Computed values

[HSE12] BiSrO2Br(010) surface (P2_1/m, monoclinic), slab thickness = 8.5 Å: computed band gap = 4.61 eV
[Boltzmann equation in r2SCAN] YGdH2O2 (I-42d, tetragonal), temperature: 300: mean width of the phonons, as a share of their frequency, at 300 K by the Boltzmann equation in r2SCAN = 1.31 %, share of the lattice thermal conductivity that is tunnelling between modes at 300 K by the Boltzmann equation in r2SCAN = 1.25 %
[r2SCAN] RuAg6F12 (R-3, rhombohedral): vibrational free energy (50 K) = 36 meV/atom, vibrational free energy (100 K) = 31 meV/atom, vibrational free energy (200 K) = 9 meV/atom, vibrational free energy (298 K) = -22 meV/atom, vibrational free energy (600 K) = -160 meV/atom, vibrational free energy (1000 K) = -400 meV/atom
[HSE06] Au2O3 (Fdd2), N on O's site, site 16b at 0.02 0.33 0.13: transition level above valence band (0/-1) = 1.99 eV, transition level below conduction band (0/-1) = 0.52 eV
[r2SCAN] IrRhMnV (Pmmm, orthorhombic) (remark: metallic, and in good metals electrons carry most of the heat): bulk over shear modulus = 1.95, longitudinal sound speed = 5.34 km/s, transverse sound speed = 2.95 km/s, mean sound speed = 3.29 km/s, Debye temperature = 410 K, minimum lattice thermal conductivity = 1.1 W/(m K)
[r2SCAN] Zn5Cu7 (Cm, monoclinic): states at the Fermi level = 0.27 per eV per atom
[HSE06] Ti4Cr2Ba2O13 (C2/m, monoclinic): computed least direct gap = 3.64 eV
[r2SCAN] Cr2ScYB8 (Pmc2_1, orthorhombic): log moment slope with log volume = 2.26, hydrostatic bulk modulus = 207 GPa